ordered In0.25Ga0.75As (space group Pmm2) by DFT (r2SCAN) → mean atomic volume 24.1 Å3/atom
Sn3GaCu4Sr2 (space group P-4m2) by DFT (r2SCAN) → ⟨q_Bader⟩(Sr) 1.38 e, ⟨q_Bader⟩(Cu) -0.42 e, ⟨q_Bader⟩(Ga) -0.14 e, ⟨q_Bader⟩(Sn) -0.31 e
OsTl2Br4F2 (space group C2/m) by r2SCAN+rVV10 shifted to the HSE06 gap → calculated absorption edge offset above Eg 0.07 eV, optical absorption edge at 10 μm⁻¹ (direct transitions only) 2.79 eV, 589 nm absorption coefficient due to k-conserving transitions 1.3 per μm, photovoltaic efficiency limit of a 0.5 μm film from direct optical transitions 13.9 %
CdZnSe2 (space group R3m), neutral Zn vacancy, Zn-rich by r2SCAN+rVV10 → formation energy before relaxation 3.81 eV, total magnetic moment change ΔM 0.0 μ_B
MnGaTeO6 (space group C2/c) by r2SCAN+U → net magnetization 0.44 μ_B/atom
Ge4As2Te7(0001) [R-3m] on top of MoTe2(0001) [P6_3/mmc] by r2SCAN+rVV10 → separation work 0.285 J/m^2, shortest nearest-neighbor distance across the interface 3.85 Å
NiBaO3 (space group Pnma), temperature: 300 by Boltzmann equation in r2SCAN → Tr(κL)/3 at 300 K from DFT (r2SCAN) and the Boltzmann transport equation 15.60 W m⁻¹ K⁻¹, smallest principal value of the lattice thermal conductivity tensor at 300 K calculated with the r²SCAN functional 3.22 W m⁻¹ K⁻¹, lattice thermal conductivity anisotropy κ_max/κ_min at 300 K (r2SCAN) 12.5, mean relative phonon linewidth at 300 K (r2SCAN) 1.3 %, coherence fraction κC/(κP + κC) at 300 K from r2SCAN BTE calculations 3.20 %
MnTiB2O6 (space group R-3) by r2SCAN+U → Vzz(O) -5.95 ×10²¹ V/m², η of the EFG at O 0.76, modulus of the oxygen nuclear quadrupole coupling e²Qq/h 3.68 MHz, highest O NQR frequency 1.01 MHz